First-principles data

In experiments on ZnS (F-43m) at ambient pressure, the thermal conductivity is 27 W/(m K) (m-ZnS grade). In experiments on ZnS (phase not stated) at ambient pressure, the thermal conductivity is 0.27 W/(cm K) (300 K, pulse method). In experiments on ZnS (wurtzite, P63mc) at ambient pressure, the thermal conductivity is 27 W/(m K) (in the basal plane). Calculations on wurtzite ZnS (external pressure of 6 GPa) with PET-OMat-S (machine-learned potential) yield a mean lattice thermal conductivity at 300 K of 40.09 W/(m K), a lattice thermal conductivity across the c axis at 300 K of 39.36 W/(m K), a lattice thermal conductivity along the c axis at 300 K of 41.54 W/(m K) and a mean lattice thermal conductivity at 300 K with a single isotope of each element of 46.48 W/(m K).